Simulation summary

| Compound | Space group | Case | Functional | Remark | Result |
|---|---|---|---|---|---|
| Mn2NbHf | I4/mmm | - | r2SCAN | - | electronic density of states N(E_F) with SO coupling 0.50 per eV per atom; binding energy per atom relative to free atoms (SOC included) 4.73 eV per atom |
| Sn3RbAs3 | Pnma | - | r2SCAN+rVV10 shifted to the HSE06 gap | - | theoretical optical absorption onset relative to E_g 0.28 eV; direct absorption onset at α = 10 μm⁻¹ 1.91 eV; absorption coefficient at 589 nm from direct transitions 17 per μm; ideal solar cell efficiency for a 0.5 μm thick absorber with direct absorption only 24.1 % |
| BiGaO3 | Pcca | O 1s core level | HSE06 | - | BE relative to the VBM 527.37 eV |
| Bi2ZrCa | R-3m | +2.4% uniaxial strain along [1-100], other dimensions held | r2SCAN | - | minimum optical phonon frequency ω_min at the Γ point (imaginary modes negative) 82.84 cm-1 |
| Na4Sn2Bi5 | P2/m | (102) surface | r2SCAN+rVV10 | perhaps lowered by a distortion | surface energy σ 0.32 J/m2 |
| ZnRhLa2 | P2_1/m | - | r2SCAN | - | La 5d contribution to N(E_F) in states per eV per La atom 0.84; La 4f contribution to N(E_F) in states per eV per La atom 0.083; Rh 4d contribution to N(E_F) in states per eV per Rh atom 0.20; Zn 3d contribution to N(E_F) in states per eV per Zn atom 0.008 |
| URbCsO4 | I4mm | - | r2SCAN | - | m_h (∥ ab) 3.0 m_0; m_h* along c 1.7 m_0 |
| Ir3Mo2B5(031) surface | Imm2 | Ir-terminated, with B, Ir, B, Ir and 2 B beneath | r2SCAN | - | electron work function 5.01 eV |